Calculations on tetragonal ZrCaP in P4/nmm, no. 129 with HSE06 hybrid DFT (remark: doubtful: it includes the strain energy of another functional's geometry) yield an E_f of -1.02 eV atom⁻¹.
Calculations on rhombohedral In2MnGeO6 in R3, no. 146 with r²SCAN+U shifted to the HSE06 gap yield a refractive index perpendicular to the c axis at 589 nm of 2.07 and a n (E ∥ c, λ = 589 nm) of 2.02.
Calculations on tetragonal AlMoO9P2 in P4/ncc, no. 130 (at 300 K) with r²SCAN+U yield a phonon frequency below which 50% of the heat is carried for a grain size of 100 nm of 90 cm⁻¹ and a phonon frequency below which 90% of the heat is carried for a grain size of 100 nm of 481 cm⁻¹.
With r²SCAN+U+rVV10, we obtain for monoclinic Mn5ZnCl12 in C2/m, no. 12 an asymptotic Curie temperature of 2.5 K.
Calculations on tetragonal Cu2AgSbS4 in I-42m, no. 121 with r2SCAN meta-GGA yield a Pugh's ratio B/G of 3.17, a v_l of 4.51 km s⁻¹, a transverse sound velocity of 2.13 km s⁻¹, a Debye-averaged speed of sound of 2.39 km s⁻¹, a T_D of 259 K and a κ_min of 0.64 W m-1 K-1.
With HSE06 with spin–orbit coupling, we obtain for positive charge carriers (holes) in rhombohedral AuBiSeS in R3m, no. 160 a Seebeck coefficient S at T = 600 K and doping concentration 1e+18 cm⁻³ of 706 μV/K, a Seebeck coefficient S at T = 600 K and doping concentration 1e+19 cm⁻³ of 538 μV/K, a Seebeck coefficient S at T = 600 K and doping concentration 1e+20 cm⁻³ of 341 μV/K and a Seebeck coefficient S at T = 600 K and doping concentration 1e+21 cm⁻³ of 156 μV/K.
Calculations on triclinic In2O5P in P-1, no. 2 with r2SCAN meta-GGA yield a Pugh's ratio B/G of 1.89, a v_l of 5.45 km s⁻¹, a transverse sound velocity of 3.04 km s⁻¹, a Debye-averaged speed of sound of 3.38 km s⁻¹, a T_D of 433 K and a κ_min of 1.2 W m-1 K-1.
With r2SCAN meta-GGA, we obtain for MgCd2HgSe4 in Amm2 (remark: doubtful) an average κ_L at 300 K of 1.627 W m-1 K-1 and a Tr(κ_L)/3 at 300 K with zero isotopic mass variance of 1.646 W m-1 K-1.
Calculations on orthorhombic GaAgY2 in Amm2, no. 38 with r2SCAN meta-GGA yield a N(E_F) of 0.67 per eV per atom.
Calculations on trigonal Cs2CeP2O8 in P-3m1, no. 164 with HSE06 hybrid DFT yield a computed band gap E_g of 3.20 eV.
With r²SCAN shifted to the HSE06 gap, we obtain for trigonal ReLiKF6 in P-31c, no. 163 a refractive index perpendicular to the c axis at 589 nm of 1.47 and a n (E ∥ c, λ = 589 nm) of 1.46.
With BEEF-vdW, we obtain for rhombohedral Ir3Sc4 in R-3m, no. 166 a DOS within ~0.2 eV of E_F of 0.589 states/eV per atom.
With r2SCAN meta-GGA, we obtain for rhombohedral Fe9W2Ta in R-3m, no. 166 an E_f of 0.17 eV atom⁻¹.
With r²SCAN+rVV10, we obtain for hexagonal GaInSe3 in P61, no. 169 a Ga–Se nearest-neighbor distance of 2.38 Å and an In–Se nearest-neighbor distance of 2.61 Å.
Calculations on tetragonal CoZnGeO4 in P4122, no. 91 with r²SCAN+U yield a Zn 3d orbital occupancy per atom of 9.9, a mean energy of the filled zinc 3d states measured from the valence band edge of -5.04 eV, a Co 3d orbital occupancy per atom of 7.2, a mean energy of the filled cobalt 3d states measured from the valence band edge of -2.33 eV, a Ge 4s orbital occupancy per atom of 0.6 and a mean energy of the filled germanium 4s states measured from the valence band edge of -8.42 eV.
With r2SCAN meta-GGA, we obtain for cubic TlLi3 in Fm-3m, no. 225 a Tl 6s orbital occupancy per atom of 1.6, an occupied Tl 6s band center relative to the Fermi level of -6.69 eV, a Tl 6p orbital occupancy per atom of 3.0 and an occupied Tl 6p band center relative to the Fermi level of -1.27 eV.
With r²SCAN+rVV10, we obtain for rhombohedral MgK4Br6 in R-3c, no. 167 an ab-plane hole mass of 8.1 m₀ and a m_h* (∥ c) of 18 m₀.
Calculations on Si migration by the vacancy mechanism in ZnO (wurtzite, on Zn's site, paired with a vacancy of Zn, charge 0) with CCSD(T) embedded in RPA+ (remark: this method missed its lab check) yield an E_mig (within the (0 0 1) plane) of 2.67 eV.
With r2SCAN meta-GGA, we obtain for tetragonal Au5Hf3 in P4/mmm, no. 123 an absorption cross section per particle volume (C_abs/V) for a small sphere immersed in water, 400 to 700 nm of 14 μm²/μm³ and an absorption cross section per particle volume (C_abs/V) for a small sphere immersed in water, 700 to 1350 nm of 5.1 μm²/μm³.
With r2SCAN meta-GGA, we obtain for Sr2RhF7 in P21/c (at 300 K) a κ_L along a in a single 100 nm grain of 1.1 W m-1 K-1, a b-axis lattice thermal conductivity of a single 100 nm grain of 1.1 W m-1 K-1 and a single-grain lattice thermal conductivity κ_l (c axis, 100 nm grain) of 1.1 W m-1 K-1.
Calculations on trigonal Al2Mg2Se3S2 in P-3m1, no. 164 with r²SCAN and r²SCAN+rVV10 yield a static dielectric constant ε_0 of 9.1.
With r2SCAN meta-GGA, we obtain for amorphous Ni50Ti28N22 (remark: a learned potential made the glass; the alloy has partly unmixed; some cells are partly ordered; this method failed its lab check) a sum of electronic and vibrational thermal conductivities at 300 K of 4.43 W m-1 K-1, an electronic thermal conductivity κ_e at T = 300 K of 3.63 W m-1 K-1 and a vibrational thermal conductivity κ_vib (300 K) of 0.81 W m-1 K-1.
Calculations on the (201) surface of Mg2MnPd6 in P42/mnm with r2SCAN meta-GGA yield an electron work function of 4.31 eV.
With HSE06 hybrid DFT, we obtain for CdZn4Te5 in P3m1 a computed direct band gap of 1.851 eV.
Calculations on orthorhombic WZrGe in Pnma, no. 62 with r2SCAN meta-GGA yield a volume per atom of 17.5 Å³/atom.
With r²SCAN+U+rVV10, we obtain for botallackite (Cu2O3H3Cl) an O–H nearest-neighbor distance of 0.97 Å, a Cu–O nearest-neighbor distance of 1.92 Å and a H–Cl nearest-neighbor distance of 2.26 Å.
Calculations on tetragonal Zn2K3HF6 in I4/mmm, no. 139 with r2SCAN meta-GGA yield an average partial charge on potassium by Bader partitioning of 0.89 e, an average partial charge on zinc by Bader partitioning of 1.38 e, an average partial charge on hydrogen by Bader partitioning of -0.49 e and an average partial charge on fluorine by Bader partitioning of -0.82 e.
Calculations on monoclinic PaScNa2S4 in P2/m, no. 10 with r2SCAN meta-GGA yield a net magnetization of 0.00 μB per atom.
Calculations on Ag2In2GeO6 in C2/m with HSE06 hybrid DFT yield a computed band gap E_g of 1.94 eV.
Calculations on NiAs-type VTe in P63/mmc, no. 194 with the RPA on the spins' coupling (on r²SCAN+U's orbitals) yield a RPA energy difference ΔE = E(AFM) − E(FM) of -194 meV per magnetic atom.
Calculations on CsTl in Fddd with r2SCAN meta-GGA yield an effective mass of electrons of 0.52 m₀.
Calculations on monoclinic MnCuBi2O6 in C2, no. 5 with HSE06 hybrid DFT yield an electronic dielectric constant of 7.01, an index of refraction (n) of 2.65, an optical anisotropy Δn of 0.110, a normal-incidence reflectivity from ε_∞ of 0.204 and an electronic polarizability of 19.1 Å³ per formula unit.